Task: estimate the PBEsol result for CaN<sub>4</sub> (Pnma) (wavelength: 532, thickness: 10).
Answer: redness a* -6, yellowness b* 26, chroma C* 27, share of sunlight that a flat surface absorbs 40 %, transmittance of daylight through a film 10 nm thick 78 % and width of the hyperbolic range of photon energy 0.20 eV